Formula, Space group, Case, Theory, Neptunium isomer shift referenced to NpAl2 [mm/s]
Ba2BeNpS5, "Cmc21, orthorhombic", Mössbauer hyperfine parameters of 237Np, r2SCAN+rVV10, -3